Al1 B1 N2 [No. 156]; HSE06@PBE; calculated smallest direct gap: 6.545 eV